{"compound": "Tl2Mg8Te9 (thallium magnesium telluride)", "space_group": "Pm-3m, No. 221", "method": "r²SCAN+rVV10", "unit cell volume (Z = 3) [Å³]": 1868}
{"compound": "Zr2Co3Al", "space_group": "R-3m", "method": "HSE06", "unit cell volume (hexagonal axes, Z = 3) [Å³]": 253.8}